DFT results

crystal	space group	theory	largest electro-optic tensor element rij [pm/V]	maximum electro-optic figure of merit n³r [pm/V]	largest electro-optic n³r normalised to the permittivity along the field [pm/V]
AgCd2AlS4	I-42m	r2SCAN meta-GGA	3.11	38.4	4.49